First-principles data

* Hf2CrFe3 in R-3m: r²SCAN ⟨q_Bader⟩(Hf) 1.26 e, ⟨q_Bader⟩(Cr) -0.19 e, ⟨q_Bader⟩(Fe) -0.78 e
* NpB12 in Fm-3m: HISS electronic density of states near the Fermi level (within about 0.4 eV) 0.110 states/eV per atom, spin polarization P close to the Fermi level 15.76 %, max. atomic spin moment ms 2.940 μ_B
* Si2H2Cl4 in P21/c: HSE06+D3 frequency of the lowest Γ-point optical mode (negative values denote imaginary frequencies) 32.16 cm^-1
* NaNiAsO4 in R-3: r²SCAN+U average Bader volume per Na atom 9.6 Å3, average Bader volume per Ni atom 8.4 Å3, average Bader volume per As atom 7.8 Å3, average Bader volume per O atom 15.4 Å3
* ordered Zn2MgIn0.25Ga0.75 in P-1: HSE06 formation enthalpy 0.0 eV/atom
* K2HfH6 in P-62m, Hf-site Al (Al_{Hf}): r²SCAN with HSE06 band edges charge-state transition level (3+/+) referenced to the VBM 0.91 eV, charge-state transition level (3+/+) under the CBM 3.97 eV, charge-state transition level (+/-) referenced to the VBM 3.08 eV, charge-state transition level (+/-) under the CBM 1.80 eV
* InGaP2 (100) [zincblende (110)] on top of MgO (100): r²SCAN+rVV10 separation work 0.445 J/m^2, shortest interatomic distance across the interface 2.32 angstrom, interfacial dipole 1.15 eV
* PdSi in P63/mmc, under 3 GPa pressure: r²SCAN crystal density 7.266 g/cm^3, nearest-neighbor distance averaged over all atoms 2.492 angstrom, minimum Pd–neighbor distance d_min 2.492 angstrom [observed: PdSi (MnP type, Pnma) at ambient pressure: density 7.62 g/cm³ (X-ray density)]
* SrAg3F6 in Cmmm: r²SCAN energy separation to the next valence band of the same spin 0.06 eV
* BaAg2O2 in I41/amd, Ag-site Eu (Eu_{Ag}): r²SCAN with HSE06 band edges (remark: further charges may be stable) no. of unpaired e⁻ (charge +2) 6, no. of unpaired e⁻ (charge +1) 7, no. of unpaired e⁻ (charge 0) 8
* Cs2SrCrI6 in C2/m: r²SCAN+U+rVV10 μ0M 0.11 T
* VMn2Si in P4/mmm, -1.5% biaxial strain in the (001) plane: CHGNet 0.3.0 (machine-learned potential) (remark: doubtful: it relaxed to a cell whose proportions differ from the given one's by over 8%) strain energy 1.260 meV/atom, half-trace of the in-plane stress tensor (compression negative) -1.141 GPa
* Pm-3m TiIr3(111) on P-31m PbSb2O6(11-20): r²SCAN+rVV10 (remark: this method failed a lab check: work of separation) separation work 2.66 J/m^2
* Pt5Cd in Cmmm: r²SCAN electronic density of states near the Fermi level (within about 0.2 eV) 0.884 states/eV per atom
* Na3AgO2 (112)/tetragonal BaTiO3 (110) interface: r²SCAN+rVV10 with HSE06 band edges valence-band offset (Na3AgO2 minus BaTiO3) 2.18 eV, conduction-band offset (Na3AgO2 minus BaTiO3) 1.20 eV
* CaVP2O7 in P-1: r²SCAN+U vibrational free energy at 50 K 91 meV/atom, vibrational free energy at 100 K 90 meV/atom, vibrational free energy at 200 K 83 meV/atom, vibrational free energy at 298 K 70 meV/atom, vibrational free energy at 600 K -3 meV/atom, vibrational free energy at 1000 K -150 meV/atom
* RuCu4Ni4 in I4/mmm: HSE12s calculated energy band gap 0.0 eV
* AuZn2AlTe4 in I-42m, on the lattice of AgZn2AlTe4: PBEsol frequency of the lowest Γ-point optical mode (negative values denote imaginary frequencies) 35.33 cm^-1
* K2Na4Fe2O5 in P42/mnm: r²SCAN+U mh (∥ ab) 10 m_0, mh* (∥ c) 6.9 m_0
* C7H6HgI2N2 in P21/c: r²SCAN+rVV10 hydrogen 1s occupation number per atom 0.7, centroid of the occupied H 1s PDOS (E_VBM = 0) -6.30 eV, iodine 5p occupation number per atom 5.5, centroid of the occupied I 5p PDOS (E_VBM = 0) -1.31 eV
* ordered KI0.25Cl0.25Br0.5 in I-4: PET-OMat-S (machine-learned potential) single-crystal elastic constant C44 2.18 GPa, isotropic Poisson ratio (VRH) 0.426
* Zr5Sn3N in P63/mcm, neutral Zr self-interstitial (Zr_{i}), 36-atom host supercell: v2-sregTM electronic density of states near the Fermi level (within about 0.4 eV) 0.527 states/eV per atom
* MnInGaO4 in Imma: r²SCAN+U and HSE06 ν of the strongest IR band 376 cm^-1, maximum IR mode intensity 754 km/mol, sum of IR intensities 4586 km/mol, highest LO frequency of the IR-active modes 667 cm^-1
* TiTa2Ru3 in P4/mmm: r²SCAN (remark: metallic, and in good metals electrons carry most of the heat) ratio of bulk to shear moduli (K/G) 2.82, compressional wave velocity 5.37 km/s, shear wave velocity 2.64 km/s, Debye sound velocity vD 2.96 km/s, Debye temp. 356 K, κ_min 0.96 W/(m K)
* Ge0.3333O0.6667 glass, Ge-site B (B_{Ge}): HSE06 (remark: this method failed its lab check; a learned potential made the glass) σ[ε(0/-1)] over sites, level referenced to the VBM 0.37 eV
* GeH4 in Cmcm: RPA@r²SCAN relative total energy (P212121 phase taken as zero) 303.3 meV/atom
* BaRh2Ge2 in I4/mmm: rev-vdW-DF2 electronic density of states near the Fermi level (within about 0.4 eV) 0.375 states/eV per atom
* Al2BP3 in P3m1, -0.5% biaxial strain in the (0001) plane: AM05 calculated Eg^dir 1.342 eV
* CdHg5Te6 in P3m1: HSE12 calculated energy band gap 0.3 eV
* Zn3TaVO8 in Cmc21: PET-OMAD-S (machine-learned potential) transverse elastic wave velocity in the polycrystal 2.670 km/s, θD from the mean sound velocity 393.5 K
* fergusonite YNbO4 in C2/c, Nb antisite on the Y site (Nb_{Y}): DD-RSH-CAM charge-state transition level (2+/+) referenced to the VBM 3.53 eV, charge-state transition level (2+/+) under the CBM 2.86 eV, charge-state transition level (+/0) referenced to the VBM 4.70 eV, donor ionization energy (+/0) 1.69 eV, acceptor ionization energy (0/-) 5.08 eV, charge-state transition level (0/-) under the CBM 1.32 eV
* Y2RuRhZn in Imm2, 99Ru Mössbauer spectroscopy: r²SCAN Ru Mössbauer isomer shift with respect to ruthenium metal 0.02 mm/s, quadrupole coupling eQV_zz at the Ru site -0.92 mm/s, zz component of the Ru electric-field-gradient tensor in its principal axis system -11.8 ×10²¹ V/m², Ru-site field-gradient asymmetry parameter 0.53